Formula, Space group, System, Theory, Remark, Result, experiment
Nb₂MgPb₃O₉, "Cm, No. 8", -, r2SCAN, -, hull distance 16 meV/atom; energy of cohesion 5.55 eV per atom; theoretical density 7.98 g cm⁻³; SOC-corrected formation energy -2.244 eV per atom, "Nb2MgPb3O9 (perovskite, Pm-3m): density = 8.12 g/cm³ (theoretical density)"
SnTiNb₂S₈, "P-1, No. 2", "under uniaxial strain of +3% in the [001] direction, other dimensions fixed", rVV10, -, DOS within ~0.4 eV of E_F 0.416 states/eV per atom; strain energy 6.649 meV/atom; uniaxial tensile stress (negative in compression) 3.288 GPa, -
CuNiPdO4, Imma, -, r²SCAN+U, -, cell volume per atom 10.7 Å^3/atom, -
Ag₄Pd₂Ca, "I4/mmm, No. 139", -, r2SCAN, -, reflectivity (450 nm) 48 %; reflectivity (550 nm) 56 %; reflectivity (633 nm) 63 %; reflectivity (650 nm) 64 %, -
Bi25GaO39, P1, "Pb on Bi's site, site 1a at 0.25 0.07 0.58", r²SCAN with HSE06 band edges, further charges may be stable, (+2/0) charge transition level above the VBM 0.55 eV; (+2/0) charge transition level below the CBM 2.88 eV; acceptor ionization energy (0/−1) 0.61 eV; (0/−1) charge transition level below the CBM 2.82 eV, -
CaMnAl₄SiO₂₀P₃H₅, "C2/m, No. 12", -, r²SCAN+U, -, total magnetic moment per atom 0.00 μB per atom, -
Er₂OBr₃, "C2/m, No. 12", -, r²SCAN+rVV10, -, number of interstitial electrons per formula unit 0.14, -
GaIn₄Mg₁₀Na₅Te₂₀, "Pmn2₁, No. 31", (110) surface, r²SCAN+rVV10, may be polar, surface energy σ 0.42 J/m2, -
PdTi₅, "P4/mmm, No. 123", -, BLYP, doubtful: it relaxed to a cell whose proportions differ from the given one's by over 8%, calculated energy gap 0.00 eV, -
Mg3Zn2Cd4Se9, Cm, -, HSE06@PBE, -, calculated energy gap 2.04 eV, -
Fe₂SrO₆, "P6₃/mcm, No. 193", -, PBEsol+U, not the ground state, total magnetic moment per atom 0.67 μB per atom, -
MoTa₂O₈, "Cmm2, No. 35", cell parameters taken from V₂MoO₈, HSE06, -, calculated minimum direct band gap 3.138 eV, -
SnY₂C, "P6₃/mmc, No. 194", -, PET-OMat-S (machine-learned potential), -, lowest optical-branch frequency at the BZ center (negative for an imaginary mode) 43.17 cm⁻¹, -
Mo₃TaTi₂, "Cmmm, No. 65", "under uniaxial strain of +2% in the [100] direction, other dimensions fixed", PBEsol, -, lowest optical-branch frequency at the BZ center (negative for an imaginary mode) 119.0 cm⁻¹, -
Na3LiCe2S6, C2/m, -, r2SCAN, -, V_zz(Li) 0.026 ×10²¹ V/m²; asymmetry parameter of the electric field gradient at Li 0.01; abs(C_Q) for Li 0.025 MHz; highest nuclear quadrupole resonance frequency of lithium 0.012 MHz; V_zz(Ce) 5.21 ×10²¹ V/m²; asymmetry parameter of the electric field gradient at Ce 0.10, -
SrAg2SnSi, I4mm, -, r2SCAN, -, "absorption cross section per particle volume (C_abs/V) for a small sphere immersed in water, 400 to 700 nm 17 μm²/μm³; absorption cross section per particle volume (C_abs/V) for a small sphere immersed in water, 700 to 1350 nm 11 μm²/μm³", -
ZnTe, "P6₃mc, No. 186", "zinc interstitial, under the most favorable growth conditions for the defect", r²SCAN+rVV10 with HSE06 band edges, further charges may be stable, ΔE_f(q = +2) with the Fermi energy at the VBM 0.18 eV; ΔE_f(q = +1) with the Fermi energy at the VBM 1.02 eV; ΔE_f(q = 0) with the Fermi energy at the VBM 2.04 eV, -
Y₂O₂S, "P6₃/mmc, No. 194", -, r²SCAN shifted to the HSE06 gap, -, refractive index for 589 nm light polarised normal to the c axis 2.20; real part of the refractive index for E ∥ c at 589 nm 2.21, "Y2O2S (P-3m1): refractive index = 2.16, refractive index = 2.15"
Cu2NiAl3, P4/mmm, -, r2SCAN, -, bulk resistivity at room temperature 7.0 μΩ-cm, -
InRbO₂, "R-3m, No. 166", cell parameters taken from KInO₂, r2SCAN, -, calculated minimum direct band gap 3.294 eV, -
AgNO₃, "R-3c, No. 167", -, HSE06, -, calculated energy gap 3.37 eV, -
BiIrZr, "F-43m, No. 216", holes, r²SCAN + spin-orbit coupling, "The undoped crystal's own electrons and holes change the coefficient by 10 μV/K or more up to 10¹⁸ per cm³ at 600 K and up to 10¹⁹ at 900 K, and the second set's often at heavier doping and lower temperature too. Those values, of which some even have their sign reversed, hang on the gap, and on giving electrons and holes the same relaxation time. HSE06 gives these bands a gap of 0.77 eV", (PF/τ)_max (300 K) 13 ×10¹⁰ W/(m K² s); (PF/τ)_max (600 K) 39 ×10¹⁰ W/(m K² s); (PF/τ)_max (900 K) 71 ×10¹⁰ W/(m K² s), -
V-phase AlSc₂Si₂, -, "(100) surface, 13.1 Å thick film", PBEsol, -, DOS within ~0.2 eV of E_F 0.471 states/eV per atom, -
CuRuP, "F-43m, No. 216", -, SCAN, -, DOS within ~0.2 eV of E_F 0.459 states/eV per atom; Fermi-surface average of v_F 6.519 10⁵ m/s, -